Calculated properties

Formula, Symmetry, Method, Heat capacity at constant volume (50 K) [J/(mol K)], Heat capacity at constant volume (100 K) [J/(mol K)], Heat capacity at constant volume (200 K) [J/(mol K)], Heat capacity at constant volume (298 K) [J/(mol K)], Heat capacity at constant volume (600 K) [J/(mol K)], Heat capacity at constant volume (1000 K) [J/(mol K)]
KPO2NH, R-3, r²SCAN, 20.4, 43.2, 70.2, 88.8, 118.8, 133.2
Cs₂KMn(CN)₆, #14, r²SCAN, 117, 186, 269, 306, 344, 368